Simulation summary

With DFT (PBEsol), we obtain for HfCuGa [Pnma] (on the lattice of HfCuSi) an optical reflectivity at a wavelength of 589 nm of 52.41 %, a refractive index at 589 nm of 2.752, an absorption index k at 589 nm of 3.009, a refractive index at 193 nm of 2.028 and an absorption index k at 193 nm of 2.415.

With r²SCAN+U+rVV10 and HSE06, we obtain for triclinic C2H14Mn2N2O10P2 [P1, triclinic] a wavenumber of the most intense infrared band of 2834 cm-1, an IIR of the strongest band of 4036 km/mol, a total infrared intensity of 26874 km/mol and a frequency of the highest polar LO mode of 3554 cm-1.

With r²SCAN with HSE06 band edges, we obtain for N on S's site in Mg2GeS4 [Pnma] (site 4c at 0.41 0.25 0.28) a N_unpaired (q = +2) of 1, a N_unpaired (q = +1) of 0.00, a N_unpaired (q = 0) of 1 and a N_unpaired (q = -1) of 0.00.

Calculations on monoclinic Tl2NiGeO6 [C2/m, monoclinic] with HSE06 hybrid DFT yield a calculated Eg of 1.47 eV.

With r²SCAN+rVV10, we obtain for hexagonal Rb8O3Br2 [P6_3mc, hexagonal] a cell volume per atom of 37.6 Å3/atom.

Calculations on SrCuSn6 [P4/mmm] with r2SCAN meta-GGA yield an ε2^inter(3 eV) of 13 and an ε2^inter(5 eV) of 4.0.

With r2SCAN meta-GGA, we obtain for Na2CuV2O4F6·2H2O [P21/c] a formation energy from the elements of -2.19 eV per atom.

Calculations on hexagonal YCo3B2 [P6/mmm, hexagonal] with r²SCAN+D4 (remark: in its own antiferromagnetic order) yield a net magnetization of 0.00 μ_B/atom.

Calculations on SnCd4Se5 [I-4] (+3% biaxial strain in the (001) plane, other dimensions held) with r2SCAN meta-GGA yield a lowest optical phonon frequency at Γ (imaginary shown as negative) of 43.41 cm-1, a direction-averaged optical dielectric constant of 7.045 and an isotropically averaged refractive index n(λ → ∞) of 2.654.

Calculations on monoclinic CsCrCl3 [C2/c, monoclinic] with r²SCAN+U+rVV10 shifted to the HSE06 gap yield an optical absorption edge at 1 μm⁻¹ (direct transitions only) of 3.34 eV, a calculated absorption onset relative to the band gap of 0.05 eV, an optical absorption edge at 10 μm⁻¹ (direct transitions only) of 5.92 eV, an optical absorption coefficient for vertical transitions at a wavelength of 589 nm of 0.00 per μm and a η_max of an ideal 0.5 μm thick solar cell (direct transitions only) of 0.8 %.

With r2SCAN meta-GGA, we obtain for rhombohedral Na3Y3US8 [R-3m, rhombohedral] an E above hull of 18 meV atom⁻¹, an energy of cohesion of 5.04 eV per atom, a density of 3.76 g cm⁻³ and a ΔHf (incl. SOC) of -2.064 eV per atom.

With r²SCAN+U+rVV10, we obtain for rhombohedral TiGeO3 [R-3, rhombohedral] an average QTAIM charge of Ti of 2.36 e, an average QTAIM charge of Ge of 1.39 e and an average QTAIM charge of O of -1.25 e.